DFT results

LDA gives Zn₂SSe (P3m1) a unit cell volume of 80.94 Å³ and a number of formula units Z of 1.

HISS gives RuNi₂Ge₃ (P4/mmm) a unit cell volume (Z = 1) of 75.48 Å³.